DFT results

## PaS4U3 [#166]
r2SCAN meta-GGA results
formation energy relative to the convex hull: 0.0 meV atom⁻¹
energy of cohesion: 6.09 eV atom⁻¹
density of states at the Fermi level: 0.81 per eV per atom
bare electronic specific heat coefficient γ: 15.20 mJ/(mol K²)
mass per unit volume: 10.41 g/cm³
formation energy per atom including spin-orbit coupling: -1.760 eV atom⁻¹

## Sc5TiAs6 [C2/m]
r2SCAN meta-GGA results
formation energy relative to the convex hull: 20 meV atom⁻¹
energy of cohesion: 4.99 eV atom⁻¹
density of states at the Fermi level: 0.24 per eV per atom
bare electronic specific heat coefficient γ: 6.8 mJ/(mol K²)
mass per unit volume: 5.03 g/cm³

## MnSnTe4 [#10]
r2SCAN+rVV10 results
formation energy relative to the convex hull: 55 meV atom⁻¹
energy of cohesion: 3.07 eV atom⁻¹
density of states at the Fermi level: 0.48 per eV per atom
bare electronic specific heat coefficient γ: 6.78 mJ/(mol K²)
mass per unit volume: 6.41 g/cm³
formation energy per atom including spin-orbit coupling: -0.254 eV atom⁻¹

## CsNa8Rb3 [#156]
r2SCAN meta-GGA results
formation energy relative to the convex hull: 5 meV atom⁻¹
energy of cohesion: 0.96 eV atom⁻¹
density of states at the Fermi level: 0.56 per eV per atom
bare electronic specific heat coefficient γ: 15.8 mJ/(mol K²)
mass per unit volume: 1.45 g/cm³

## Ge4NbTi2Zr3 [#38]
PBEsol+DMFT results
Sommerfeld coefficient γ: 22.82 mJ/(mol K²)

## BaVS3 [Cmc21], (110) surface, 11.5 Å film
PBEsol+DMFT results
Sommerfeld coefficient γ: 26.325 mJ/(mol K²)

## AgCuGa2Te2S2 [C2]
r2SCAN+rVV10, harmonic results
r2SCAN first phonon gap ω_top/ω_bottom (no gap = 1): 1.06
r2SCAN zero-point vibrational energy: 29.5 meV atom⁻¹
vibrational contribution to the entropy at 298 K using the r²SCAN functional: 300.8 J/(mol K)

## CrMo2N5W2 [#156]
PBEsol+DMFT results
Sommerfeld coefficient γ: 34.23 mJ/(mol K²)